DFT results

r2SCAN meta-GGA run on orthorhombic Co2Ge (dicobalt germanide) [Pnma], dilute Sb impurity (remark: it replaces Ge; with a chemical potential of -0.21 eV for the replaced atom) finished: solution energy relative to the elemental solute = 0.72 eV
r2SCAN meta-GGA run on tetragonal triiron boride [I-4] finished: G-modulus = 95 GPa, tensile modulus = 245 GPa [experimental value: Fe3B (amorphous): Young's modulus = 175.5 GPa (293 K)]
r2SCAN meta-GGA run on tetragonal USbS [P4/nmm] finished: intraband plasma frequency = 4.17 eV, √⟨v_F²⟩ = 5.61 ×10⁵ m/s, electrical resistivity times electron MFP = 25.5 ×10⁻¹⁶ Ω m², ω_p,min = 0.62 eV, ħω_p (max) = 5.09 eV, resistivity–mean free path product along the best axis = 17.6 ×10⁻¹⁶ Ω m²
r2SCAN meta-GGA run on hexagonal SrNi2Rh3 [P6/mmm], (10-11) surface plane, outermost layer Ni, subsurface Rh finished: work function Φ = 4.16 eV
HSE06 hybrid DFT run on zircon-type terbium orthovanadate (remark: 4f levels left out) finished: calculated minimum vertical gap between the valence and conduction bands = 4.49 eV
r2SCAN with spin–orbit coupling run on CsLaSe4 [P4/nbm] finished: VB spin splitting = 0.00 meV, valence-band spin-splitting strength α_v = 0.00 eV Å, conduction-band spin splitting = 0.00 meV, spin-splitting parameter α of the conduction band = 0.00 eV Å
r2SCAN with HSE06 band edges run on hexagonal Sc2O2S (scandium oxysulphide) [P6_3/mmc], sulfur-on-oxygen antisite (S_O) finished: (0/+) charge transition level above the VBM = 0.12 eV, donor ionization energy (0/+) = 3.07 eV
r2SCAN with HSE06 band edges run on Si(110)–Ni3Si interface, with segregated Ga (remark: this method failed its lab check) finished: n-type barrier height = 0.57 eV, p-type barrier height = 0.55 eV
r2SCAN+U run on monoclinic Rb4PbTiO6 [C2/m] finished: G-modulus = 18 GPa, tensile modulus = 49 GPa
r2SCAN+rVV10 run on monoclinic C10H14O3S2 [P2_1] finished: elastic stiffness constant C44 = 3.5 GPa, elastic stiffness constant C55 = 5.2 GPa, elastic stiffness constant C66 = 7.4 GPa, elastic stiffness constant C15 = 0.6 GPa, elastic stiffness constant C25 = 2.1 GPa, elastic stiffness constant C35 = 3.3 GPa
r2SCAN+D4 run on La3Si2 [P4/mbm] finished: volume = 28.0 Å³/atom
DFT-LDA run on chalcopyrite zinc tin nitride, under 2.5 GPa finished: lowest optical phonon frequency at Γ (imaginary shown as negative) = 136.5 1/cm
r2SCAN meta-GGA run on tetragonal Ca2MgPd4Ge3 [P-4m2] finished: reflectivity for light of wavelength 450 nm = 46 %, reflectivity for light of wavelength 550 nm = 63 %, reflectivity for light of wavelength 633 nm = 65 %, reflectivity for light of wavelength 650 nm = 65 %
r2SCAN meta-GGA run on orthorhombic MnAuGa [Immm] finished: Ga 4p PDOS per atom integrated over occupied states = 2.7, DOS-weighted average of E − E_F over occupied Ga 4p states = -4.07 eV
r2SCAN+rVV10 run on Ba2AlCrTe5 [Cmc21] finished: G-modulus = 17.4 GPa, tensile modulus = 44.5 GPa, Poisson ratio = 0.28, ρ = 5.48 g/cc, bulk modulus B = 32.7 GPa, universal elastic anisotropy (A_U) = 0.96
r2SCAN meta-GGA run on diamond cubic elemental silicon [Fd-3m], sulfur–zinc defect pair (S_Si–Zn_Si) finished: (0/+) charge transition level above the VBM = -0.08 eV
r2SCAN meta-GGA run on Ba2OsO6 [Fm-3m] finished: G-modulus = 26.3 GPa, tensile modulus = 69.4 GPa, Poisson ratio = 0.32, ρ = 6.73 g/cc, bulk modulus B = 64.0 GPa, universal elastic anisotropy (A_U) = 0.07
DFT-LDA run on UAs [P63/mmc], started as wurtzite finished: total magnetic moment per atom = 1.32 μB per atom
an optimally tuned hybrid (PBE-based, with a spin-orbit correction) run on monoclinic ordered CdSiAs0.5P1.5 [C2] finished: calculated difference between the minimum direct gap and the fundamental gap with the optimally tuned hybrid functional = 0.00 eV
r2SCAN meta-GGA run on Pt6Cu5Al [Cmmm] finished: Re ε_r at 633 nm wavelength = -6.3, imaginary part of the relative permittivity at 633 nm = 16
rSCAN run on hexagonal ZrS (zirconium monosulfide) [P6_3/mmc] finished: DOS near E_F (about ±0.4 eV) = 0.383 states/eV per atom
DFT (PBEsol) run on tetragonal FePt5Zn4 [P4/mmm], (110) surface plane, 7.9-Å-thick slab finished: DOS near E_F (about ±0.2 eV) = 0.495 states/eV per atom, degree of spin polarisation around E_F = -37.43 %, largest local magnetic moment (spin contribution) = 3.122 μB
DD-r2SCANH run on Na2Ti3O7 [P21/m] finished: calculated bandgap energy = 5.89 eV [experimental value: optical gap = 3.7 eV (pristine, undoped, UV-vis diffuse reflectance)]
r2SCAN+rVV10 with HSE06 band edges run on In2Ta3Cl9 [C2/m], In vacancy, in the growth that favours it most (remark: further charges may be stable) finished: defect formation energy at the valence band maximum (q = -1) = 0.49 eV
r2SCAN+rVV10 run on monoclinic SiS2 (silicon(IV) sulfide) [P2_1/c] finished: ρ = 2.23 g/cc, energy relative to competing phases = -460 meV per atom, atomization energy per atom = 4.41 eV per atom [experimental value: SiS2 (Ibam): density = 2020 kg/m³ (298 K), cohesive energy = 4.21 eV per atom (heats of formation)]
r2SCAN+rVV10 run on tetragonal Sr2Bi [I4/mmm] finished: ε_2^inter(3 eV) = 15, ε_2^inter(5 eV) = 6.3
r2SCAN meta-GGA run on Ni2IrZn8 [C2/m] finished: elastic stiffness constant C44 = 80.7 GPa, elastic stiffness constant C55 = 27.6 GPa, elastic stiffness constant C66 = 89.9 GPa, elastic stiffness constant C15 = -6.7 GPa, elastic stiffness constant C25 = 25.7 GPa, elastic stiffness constant C35 = 6.8 GPa
r2SCAN meta-GGA run on SrAlSi5 [Pnma] finished: ρ = 2.96 g/cc, energy relative to competing phases = 83 meV per atom, atomization energy per atom = 4.24 eV per atom, density of states at the Fermi level = 0.14 per eV per atom
r2SCAN+rVV10 run on SrMg2N2(10-11) on top of MoSe2(0001), fit 2 finished: ideal work of separation (W_sep) = 0.523 J/m2, minimum distance across the interface d_min = 2.81 Å, interfacial dipole shift = -1.22 eV
HSE06 hybrid DFT run on monoclinic K3Ta2AsSe11 [Cc] finished: calculated bandgap energy = 1.97 eV
r2SCAN meta-GGA run on SrV2O6 [Pnma] finished: mean coefficient of linear thermal expansion at 100 K = 6.5 ppm/K, mean coefficient of linear thermal expansion at 200 K = 9.9 ppm/K, mean coefficient of linear thermal expansion at 300 K = 11.2 ppm/K, mean coefficient of linear thermal expansion at 400 K = 11.9 ppm/K, mean coefficient of linear thermal expansion at 500 K = 12.2 ppm/K, mean coefficient of linear thermal expansion at 700 K = 12.6 ppm/K
r2SCAN meta-GGA run on Hf3Zr3ZnBi2 [P-62m] finished: electronic density of states at the Fermi level N(E_F) = 0.45 per eV per atom